{"compound": "Y2Pt4SnSi3", "space_group": "P-4m2", "method": "r2SCAN", "bulk modulus [GPa]": 149}
{"compound": "V4SiC2P", "space_group": "P-6m2", "method": "r2SCAN", "plasma frequency [eV]": 4.15, "rms Fermi velocity [×10⁵ m/s]": 3.59, "resistivity times mean free path [×10⁻¹⁶ Ω m²]": 11.3, "lowest plasma frequency [eV]": 3.84, "highest plasma frequency [eV]": 4.71, "resistivity times mean free path along best axis [×10⁻¹⁶ Ω m²]": 9.65}
{"compound": "KCdPuBr6", "space_group": "P-31c", "method": "r²SCAN+rVV10", "magnetisation [T]": 0.18}
{"compound": "CdAlSbSe", "space_group": "I212121", "method": "r2SCAN", "volume [Å³ per atom]": 29.0}
{"compound": "wurtzite aluminum nitride", "space_group": "P6_3mc", "system": "beryllium–beryllium complex (BeAl–BeAl)", "method": "r2SCAN", "remark": "the host may rearrange around Be_Al–Be_Al(+1)", "metastable transition level above valence band (+1/0) [eV]": -0.02}
{"compound": "Zr3CuO", "space_group": "Cmcm", "system": "Fe as a dilute alloying solute", "method": "r2SCAN", "remark": "it replaces Cu", "heat of solution at saturation [eV]": 0.13, "change of volume [Å³ per solute atom]": -1.1, "solute moment [μB]": 2.0}
{"compound": "C12H20OS4", "space_group": "P-1", "method": "r²SCAN+rVV10", "mean Bader basin volume (C) [Å³]": 8.6, "mean Bader basin volume (H) [Å³]": 6.3, "mean Bader basin volume (O) [Å³]": 17.8, "mean Bader basin volume (S) [Å³]": 23.2}
{"compound": "TiNiSi-type TiPtGe", "method": "HSE06", "calculated band gap with spin-orbit coupling [eV]": 0.00}